Task: estimate the r2SCAN+rVV10 result for In1 P9 Sr11 (Iba2, #45).
Answer: V_zz(In) -4.60 ×10²¹ V/m², η of the EFG at In 0.34, magnitude of C_Q(In) 85.9 MHz and maximum indium nuclear quadrupole resonance (NQR) frequency 14.2 MHz

Task: estimate the DFT (r2SCAN) result for MoN (P63/mmc).
Answer: V_zz(N) 0.29 ×10²¹ V/m², η of the EFG at N 0.00, magnitude of C_Q(N) 0.143 MHz and maximum nitrogen nuclear quadrupole resonance (NQR) frequency 0.107 MHz

Task: estimate the DFT (r2SCAN) result for Hf1 Nb3 Ta2 (P4/mmm, #123).
Answer: V_zz(Hf) -5.65 ×10²¹ V/m², η of the EFG at Hf 0.00, magnitude of C_Q(Hf) 460 MHz, maximum hafnium nuclear quadrupole resonance (NQR) frequency 98.7 MHz, V_zz(Ta) 3.72 ×10²¹ V/m² and η of the EFG at Ta 0.00

Task: estimate the DFT (r2SCAN) result for Ba1 Ca2 Zn3 (P4/mmm, #123).
Answer: V_zz(Ba) -8.52 ×10²¹ V/m², η of the EFG at Ba 0.00, magnitude of C_Q(Ba) 48.6 MHz, maximum barium nuclear quadrupole resonance (NQR) frequency 24.3 MHz, V_zz(Ca) 1.39 ×10²¹ V/m² and η of the EFG at Ca 0.00

Task: estimate the r2SCAN+rVV10 result for Br6 K1 Mg1 Tl1 (P-31c, #163).
Answer: V_zz(Mg) -0.063 ×10²¹ V/m², η of the EFG at Mg 0.00, magnitude of C_Q(Mg) 0.303 MHz, maximum magnesium nuclear quadrupole resonance (NQR) frequency 0.091 MHz, V_zz(Br) 24.3 ×10²¹ V/m² and η of the EFG at Br 0.74

Q: What does r2SCAN+rVV10 give for Ag15 Nb2 S20 V3 (P-42m, #111)?
A: The V_zz(Nb) is 0.155 ×10²¹ V/m², the η of the EFG at Nb is 0.88, the magnitude of C_Q(Nb) is 1.20 MHz and the maximum niobium nuclear quadrupole resonance (NQR) frequency is 0.187 MHz.

Task: estimate the DFT (r2SCAN) result for Cu1 F4 Na1 (P21/c, #14).
Answer: V_zz(Na) 1.29 ×10²¹ V/m², η of the EFG at Na 0.54, magnitude of C_Q(Na) 3.24 MHz, maximum sodium nuclear quadrupole resonance (NQR) frequency 1.70 MHz, V_zz(Cu) -24.8 ×10²¹ V/m² and η of the EFG at Cu 0.04

Q: What does r2SCAN+rVV10 give for SnSiSe4 (P-42c)?
A: The V_zz(Sn) is 3.75 ×10²¹ V/m², the η of the EFG at Sn is 0.00, the V_zz(Si) is 0.72 ×10²¹ V/m², the η of the EFG at Si is 0.55, the V_zz(Se) is -37.2 ×10²¹ V/m² and the η of the EFG at Se is 0.55.

Task: estimate the DFT (r2SCAN) result for Al2SiSe (I-42d).
Answer: V_zz(Se) 0.85 ×10²¹ V/m² and η of the EFG at Se 0.00

Q: What does DFT (r2SCAN) give for Rh5 Y6 Zn1 (Immm, #71)?
A: The V_zz(Zn) is -0.82 ×10²¹ V/m², the η of the EFG at Zn is 0.03, the magnitude of C_Q(Zn) is 2.43 MHz and the maximum zinc nuclear quadrupole resonance (NQR) frequency is 0.728 MHz.

Q: What does DFT (r2SCAN) give for Al3 C3 Ta4 Zr2 (C2/c, #15)?
A: The V_zz(Zr) is 4.45 ×10²¹ V/m², the η of the EFG at Zr is 0.34, the magnitude of C_Q(Zr) is 19.0 MHz and the maximum zirconium nuclear quadrupole resonance (NQR) frequency is 5.56 MHz.

Q: What does DFT (r2SCAN) give for Al8 Ni3 Zn2 (Cmmm, #65)?
A: The V_zz(Zn) is 2.19 ×10²¹ V/m², the η of the EFG at Zn is 0.03, the magnitude of C_Q(Zn) is 6.45 MHz and the maximum zinc nuclear quadrupole resonance (NQR) frequency is 1.93 MHz.

Q: What does r2SCAN+rVV10 give for K3 Np2 Te6 Y1 (C2/m, #12)?
A: The V_zz(Y) is -0.23 ×10²¹ V/m² and the η of the EFG at Y is 0.38.

Task: estimate the r2SCAN+rVV10 result for Br2 Cs2 I4 Nb1 (I4/mmm, #139).
Answer: V_zz(Cs) -1.87 ×10²¹ V/m², η of the EFG at Cs 0.00, magnitude of C_Q(Cs) 0.155 MHz, maximum cesium nuclear quadrupole resonance (NQR) frequency 0.033 MHz, V_zz(Nb) 7.07 ×10²¹ V/m² and η of the EFG at Nb 0.00

Q: What does r2SCAN+U+rVV10 give for Na2TlTiBr6 (P1)?
A: The V_zz(Tl) is 3.52 ×10²¹ V/m², the η of the EFG at Tl is 0.39, the V_zz(Ti) is 8.57 ×10²¹ V/m², the η of the EFG at Ti is 0.07, the magnitude of C_Q(Ti) is 51.2 MHz and the maximum titanium nuclear quadrupole resonance (NQR) frequency is 11.0 MHz.

Task: estimate the DFT (r2SCAN) result for Co2 Ga1 Mo1 (P4/mmm, #123).
Answer: V_zz(Co) 0.81 ×10²¹ V/m², η of the EFG at Co 0.00, magnitude of C_Q(Co) 8.24 MHz, maximum cobalt nuclear quadrupole resonance (NQR) frequency 1.77 MHz, V_zz(Mo) 3.93 ×10²¹ V/m² and η of the EFG at Mo 0.00

Task: estimate the DFT (r2SCAN) result for C2 Ca1 Mn2 (I4/mmm, #139).
Answer: V_zz(Ca) -2.60 ×10²¹ V/m², η of the EFG at Ca 0.00, magnitude of C_Q(Ca) 2.56 MHz, maximum calcium nuclear quadrupole resonance (NQR) frequency 0.549 MHz, V_zz(Mn) 5.93 ×10²¹ V/m² and η of the EFG at Mn 0.00

Task: estimate the r2SCAN+rVV10 result for Al1 Ga1 S3 (Cmc21, #36).
Answer: V_zz(Ga) 4.85 ×10²¹ V/m², η of the EFG at Ga 0.55, magnitude of C_Q(Ga) 20.1 MHz, maximum gallium nuclear quadrupole resonance (NQR) frequency 10.5 MHz, V_zz(Al) -0.53 ×10²¹ V/m² and η of the EFG at Al 0.46

Q: What does DFT (r2SCAN) give for CaNi4Ag (F-43m)?
A: The V_zz(Ca) is 0.00 ×10²¹ V/m², the V_zz(Ni) is 0.19 ×10²¹ V/m², the η of the EFG at Ni is 0.00, the magnitude of C_Q(Ni) is 0.757 MHz, the maximum nickel nuclear quadrupole resonance (NQR) frequency is 0.378 MHz and the V_zz(Ag) is 0.00 ×10²¹ V/m².

Task: estimate the DFT (r2SCAN) result for CaPd2P2 (P4/mmm).
Answer: V_zz(Ca) -1.07 ×10²¹ V/m², η of the EFG at Ca 0.00, magnitude of C_Q(Ca) 1.06 MHz, maximum calcium nuclear quadrupole resonance (NQR) frequency 0.226 MHz, V_zz(P) 6.19 ×10²¹ V/m² and η of the EFG at P 0.00

Task: estimate the r2SCAN+rVV10 result for Sn1 Ta1 Te2 (P63/mmc, #194).
Answer: V_zz(Te) 4.14 ×10²¹ V/m² and η of the EFG at Te 0.00

Q: What does r2SCAN+rVV10 give for Pd1 Se6 Zr2 (C2/m, #12)?
A: The V_zz(Zr) is 5.17 ×10²¹ V/m², the η of the EFG at Zr is 0.36, the magnitude of C_Q(Zr) is 22.0 MHz and the maximum zirconium nuclear quadrupole resonance (NQR) frequency is 6.44 MHz.

Q: What does DFT (r2SCAN) give for Mo3 O12 Rb2 Se1 (P63, #173)?
A: The V_zz(Mo) is 7.82 ×10²¹ V/m², the η of the EFG at Mo is 0.40, the magnitude of C_Q(Mo) is 4.16 MHz, the maximum molybdenum nuclear quadrupole resonance (NQR) frequency is 1.21 MHz, the V_zz(Se) is -37.7 ×10²¹ V/m² and the η of the EFG at Se is 0.00.

Task: estimate the r2SCAN+U result for α-lithium iron phosphate.
Answer: V_zz(P) 2.50 ×10²¹ V/m² and η of the EFG at P 0.83

Task: estimate the DFT (r2SCAN) result for Ge2 Ir3 Si1 Ti3 (P-62m, #189).
Answer: V_zz(Si) -2.55 ×10²¹ V/m² and η of the EFG at Si 0.00

Task: estimate the DFT (r2SCAN) result for LiCr2PaO8 (I-4m2).
Answer: V_zz(Li) 0.043 ×10²¹ V/m², η of the EFG at Li 0.00, magnitude of C_Q(Li) 0.041 MHz and maximum lithium nuclear quadrupole resonance (NQR) frequency 0.021 MHz

Task: estimate the DFT (r2SCAN) result for Nb6NiSn2 (P-62m).
Answer: V_zz(Ni) -1.98 ×10²¹ V/m², η of the EFG at Ni 0.00, magnitude of C_Q(Ni) 7.78 MHz, maximum nickel nuclear quadrupole resonance (NQR) frequency 3.89 MHz, V_zz(Sn) 12.1 ×10²¹ V/m² and η of the EFG at Sn 0.00

Q: What does DFT (r2SCAN) give for Ag2 Mn1 S4 Sb1 (Pmn21, #31)?
A: The V_zz(Ag) is 4.09 ×10²¹ V/m², the η of the EFG at Ag is 0.07, the V_zz(Mn) is 1.05 ×10²¹ V/m², the η of the EFG at Mn is 0.92, the magnitude of C_Q(Mn) is 8.35 MHz and the maximum manganese nuclear quadrupole resonance (NQR) frequency is 2.24 MHz.

Q: What does r2SCAN+rVV10 give for As1 Bi2 Se1 Sr6 (P21/c, #14)?
A: The V_zz(Bi) is -15.3 ×10²¹ V/m², the η of the EFG at Bi is 0.67, the magnitude of C_Q(Bi) is 156 MHz, the maximum bismuth nuclear quadrupole resonance (NQR) frequency is 25.0 MHz, the V_zz(As) is -5.22 ×10²¹ V/m² and the η of the EFG at As is 0.88.

Task: estimate the DFT (r2SCAN) result for Pt1 Si2 Sn1 Sr1 (I4mm, #107).
Answer: V_zz(Si) 4.43 ×10²¹ V/m²

Task: estimate the DFT (r2SCAN) result for TaNb2MoCo2 (Fmm2).
Answer: V_zz(Ta) 6.83 ×10²¹ V/m², η of the EFG at Ta 1, magnitude of C_Q(Ta) 523 MHz, maximum tantalum nuclear quadrupole resonance (NQR) frequency 100 MHz, V_zz(Nb) 6.04 ×10²¹ V/m² and η of the EFG at Nb 0.68

Task: estimate the r2SCAN+rVV10 result for Fr1 La1 Te4 (P4/nbm, #125).
Answer: V_zz(Fr) -15.0 ×10²¹ V/m², η of the EFG at Fr 0.00, V_zz(La) 2.09 ×10²¹ V/m², η of the EFG at La 0.00, magnitude of C_Q(La) 10.4 MHz and maximum lanthanum nuclear quadrupole resonance (NQR) frequency 2.23 MHz